Simulation summary

Compound & Space group & Case & Theory & Remark & Result \\
\hline
K2IrH6 & #225 & - & r²SCAN & - & total magnetic moment per atom 0.11 μB per atom \\
RbBeAs & P63/mmc & on the lattice of RbBeP & r²SCAN & - & elastic tensor component C33 97.69 GPa; elastic tensor component C44 21.98 GPa; ν_VRH 0.240; aggregate compressional wave velocity V_P 5.056 km s⁻¹; S-wave velocity of the polycrystalline material 2.958 km s⁻¹; θ_D from elastic constants 346.2 K \\
PdCo6 & #12 & - & r²SCAN & doubtful: it includes the strain energy of another functional's geometry & formation enthalpy 0.04 eV/atom \\
Ge2SeS & #26 & Li_Ge center & the study of a defect (r²SCAN+rVV10, against HSE06's band edges) & - & defect formation energy at mid-gap under the most favorable growth conditions 0.21 eV \\